First-principles data

Task: estimate the rev-vdW-DF2 result for Zr2Si3C4Ge (P3m1).
Answer: unit cell volume 137.6 Å³ and number of formula units Z 1

Task: estimate the PBEsol result for In3Ga2As5 (Imm2).
Answer: unit-cell volume (20 atoms) 517.4 Å³

Task: estimate the r2SCANh result for Ba7CuNb16O48 (Pm).
Answer: unit cell volume 984.2 Å³ and number of formula units Z 1

Q: What does WC give for Au2In (P63/mmc)?
A: The unit cell volume (6 atoms) is 112.0 Å³.

Task: estimate the WC result for chalcopyrite CdSnAs2 (I-42d).
Answer: volume of the conventional unit cell (16 atoms) 446.8 Å³

Task: estimate the HSE06+D3(BJ) result for WTiS3Te (P3m1).
Answer: unit-cell volume (6 atoms) 112.4 Å³ and volume per atom 18.73 Å³

Task: estimate the optB88-vdW result for InAl2N3 (P3m1).
Answer: volume of the conventional unit cell 74.87 Å³ and number of formula units Z 1

Q: What does PBE give for CrNiPt2Cd2 (R3m) (remark: not the ground state)?
A: The volume of the conventional unit cell (hexagonal axes, Z = 3) is 353.0 Å³.

Q: What does vdW-DF-C09 give for PdAu6Sn (I4/mmm)?
A: The unit cell volume is 281.5 Å³ and the number of atoms in the cell is 16.

Task: estimate the PBEsol result for Cs2NaYCl6 (Fm-3m).
Answer: volume of the unit cell (40 atoms) 1210 Å³ and volume per atom 30.26 Å³

Q: What does SevenNet-0 (machine-learned potential) give for Ca3ZnAl3Ga2 (P-62m)?
A: The conventional cell volume (Z = 1) is 193.4 Å³.

Q: What does MACE-MPA-0 (machine-learned potential) give for LiAgSe (Cmme)?
A: The volume of the conventional unit cell is 272.2 Å³ and the number of formula units Z is 4.